Calculated properties

| Compound | Space group | Functional | Result |
|---|---|---|---|
| orthorhombic Zr3PdPt2ZnGa2 | Amm2 | DFT (r2SCAN) | electrons per atom (filled shells, Zr 4d) 3.0; band centre from the Fermi level (filled shells, Zr 4d) -2.66 eV; electrons per atom (filled shells, Pd 4d) 9.2; band centre from the Fermi level (filled shells, Pd 4d) -3.82 eV; electrons per atom (filled shells, Pt 5d) 8.8; band centre from the Fermi level (filled shells, Pt 5d) -4.20 eV |
| monoclinic Sr2Cu2ThSe5 | C2/m | r2SCAN+rVV10 | electrons per atom (filled shells, Cu 3d) 9.7; band centre from the valence band top (filled shells, Cu 3d) -2.02 eV; electrons per atom (filled shells, Th 6d) 2.5; electrons per atom (filled shells, Th 5f) 0.6; band centre from the valence band top (filled shells, Th 5f) -1.83 eV; electrons per atom (filled shells, Se 4p) 4.9 |
| tetragonal YbSn | P4/mmm | DFT (r2SCAN) | electrons per atom (filled shells, Sn 5p) 2.6; band centre from the Fermi level (filled shells, Sn 5p) -2.41 eV |
| SrPdSn2 | R-3m | DFT (r2SCAN) | electrons per atom (filled shells, Pd 4d) 9.4; band centre from the Fermi level (filled shells, Pd 4d) -3.30 eV; electrons per atom (filled shells, Sn 5s) 1.5; band centre from the Fermi level (filled shells, Sn 5s) -7.37 eV; electrons per atom (filled shells, Sn 5p) 3.0; band centre from the Fermi level (filled shells, Sn 5p) -2.60 eV |
| monoclinic NaTl3Cu4Te2O12 | C2/m | r2SCAN+U | electrons per atom (filled shells, Tl 6s) 1.8; band centre from the valence band top (filled shells, Tl 6s) -3.39 eV; electrons per atom (filled shells, Tl 6p) 0.7; band centre from the valence band top (filled shells, Tl 6p) -3.14 eV; electrons per atom (filled shells, Cu 3d) 9.2; band centre from the valence band top (filled shells, Cu 3d) -3.38 eV |
| triclinic La4As2O4S5 | P1 | DFT (r2SCAN) | electrons per atom (filled shells, As 4p) 2.3; band centre from the valence band top (filled shells, As 4p) -3.73 eV; electrons per atom (filled shells, O 2p) 4.7; band centre from the valence band top (filled shells, O 2p) -2.70 eV; electrons per atom (filled shells, S 3p) 4.5; band centre from the valence band top (filled shells, S 3p) -2.37 eV |
| monoclinic C9H4Br3N | P2_1/c | r2SCAN+rVV10 | electrons per atom (filled shells, C 2p) 2.7; band centre from the valence band top (filled shells, C 2p) -5.05 eV; electrons per atom (filled shells, H 1s) 0.7; band centre from the valence band top (filled shells, H 1s) -6.01 eV; electrons per atom (filled shells, N 2p) 3.5; band centre from the valence band top (filled shells, N 2p) -3.44 eV |
| tolbachite (CuCl2) | - | r2SCAN+U+rVV10 | electrons per atom (filled shells, Cu 3d) 9.3; band centre from the valence band top (filled shells, Cu 3d) -3.33 eV; electrons per atom (filled shells, Cl 3p) 5.5; band centre from the valence band top (filled shells, Cl 3p) -2.20 eV |
| orthorhombic LaRh2Sb | Pnma | DFT (r2SCAN) | electrons per atom (filled shells, La 5d) 2.1; band centre from the Fermi level (filled shells, La 5d) -2.48 eV; electrons per atom (filled shells, La 4f) 0.2; band centre from the Fermi level (filled shells, La 4f) -1.67 eV; electrons per atom (filled shells, Rh 4d) 8.5; band centre from the Fermi level (filled shells, Rh 4d) -2.12 eV |
| Nb4SnB3 | P63/mmc | DFT (r2SCAN) | electrons per atom (filled shells, Nb 4d) 4.1; band centre from the Fermi level (filled shells, Nb 4d) -2.94 eV; electrons per atom (filled shells, Sn 5s) 1.3; band centre from the Fermi level (filled shells, Sn 5s) -7.87 eV; electrons per atom (filled shells, Sn 5p) 2.6; band centre from the Fermi level (filled shells, Sn 5p) -3.44 eV |
| tetragonal ordered Ti3Ga0.75Al0.25 | P4/mmm | DFT (r2SCAN) | electrons per atom (filled shells, Al 3p) 2.6; band centre from the Fermi level (filled shells, Al 3p) -2.50 eV |
| C4H2CsN3O4 | P21/c | r2SCAN+rVV10 | electrons per atom (filled shells, Cs 5p) 6.0; band centre from the valence band top (filled shells, Cs 5p) -5.50 eV; electrons per atom (filled shells, C 2p) 2.3; band centre from the valence band top (filled shells, C 2p) -5.65 eV; electrons per atom (filled shells, O 2p) 4.7; band centre from the valence band top (filled shells, O 2p) -2.84 eV |
| triclinic In2Cr3F8 | P-1 | r2SCAN+U+rVV10 | electrons per atom (filled shells, In 5s) 1.6; band centre from the valence band top (filled shells, In 5s) -2.88 eV; electrons per atom (filled shells, In 5p) 0.7; band centre from the valence band top (filled shells, In 5p) -3.90 eV; electrons per atom (filled shells, Cr 3d) 4.3; band centre from the valence band top (filled shells, Cr 3d) -2.09 eV |
| orthorhombic HfCuZnSn | Pmmm | DFT (r2SCAN) | electrons per atom (filled shells, Hf 5d) 3.6; band centre from the Fermi level (filled shells, Hf 5d) -2.38 eV; electrons per atom (filled shells, Cu 3d) 9.7; band centre from the Fermi level (filled shells, Cu 3d) -3.09 eV; electrons per atom (filled shells, Zn 3d) 9.9; band centre from the Fermi level (filled shells, Zn 3d) -7.59 eV |
| orthorhombic K2FeF5 | Pnma | r2SCAN+U | electrons per atom (filled shells, K 3p) 6.0; band centre from the valence band top (filled shells, K 3p) -10.13 eV; electrons per atom (filled shells, Fe 3d) 5.5; band centre from the valence band top (filled shells, Fe 3d) -4.92 eV; electrons per atom (filled shells, F 2p) 5.7; band centre from the valence band top (filled shells, F 2p) -1.97 eV |
| Tl2SrMnF6 | Pmmn | r2SCAN+U | electrons per atom (filled shells, Tl 6s) 1.9; band centre from the valence band top (filled shells, Tl 6s) -3.91 eV; electrons per atom (filled shells, Tl 6p) 0.5; band centre from the valence band top (filled shells, Tl 6p) -4.19 eV; electrons per atom (filled shells, Mn 3d) 5.1; band centre from the valence band top (filled shells, Mn 3d) -1.68 eV |